{"formula": "BeAlPTe", "sg": "#160", "xc": "DFT (r2SCAN)", "formation enthalpy [eV/atom]": -0.58}
{"formula": "strontium niobium oxide Sr3Nb2O7", "sg": "#139", "xc": "DFT (r2SCAN)", "unscreened Drude ħω_p [eV]": 3.49, "smallest eigenvalue of the unscreened plasma frequency tensor [eV]": 0.75, "energy of the lowest-lying plasmon [eV]": 1.94, "photon-energy span of the clear window above the plasmon [eV]": 2.46, "plasmonic quality factor −ε_1/ε_2 at 633 nm": 0.22, "fraction of incident sunlight absorbed by an opaque specimen [%]": 47}
{"formula": "potassium phosphide K3P11", "sg": "#60", "xc": "r2SCAN+rVV10", "phonon cutoff frequency [1/cm]": 464, "maximum longitudinal phonon frequency at the Gamma point [1/cm]": 464, "average phonon frequency ⟨ω⟩ [1/cm]": 243, "Debye temperature θ_D from the average phonon frequency [K]": 467, "max. phononic bandgap width [1/cm]": 47, "E_ZPE [meV atom⁻¹]": 45.3}
{"formula": "barium niobium molybdenum oxide Ba3Nb2Mo2O12", "sg": "#40", "xc": "DFT-PBEsol", "crystal density [g/cm³]": 6.39, "ΔE vs. competing phases [meV atom⁻¹]": 23, "density of states at the Fermi level [per eV per atom]": 0.29}